r²SCAN gives CrIr₂Ni in I4/mmm a 400–700 nm absorption cross section per volume of a sphere in water in the small-particle limit of 8.2 μm²/μm³ and a 700–1350 nm absorption cross section per volume of a sphere in water in the small-particle limit of 3.1 μm²/μm³.
HSE12 predicts that CaMg₂Pt₃ in P4/mmm (remark: without LO-TO splitting) has a highest Γ-point phonon frequency of 324 1/cm.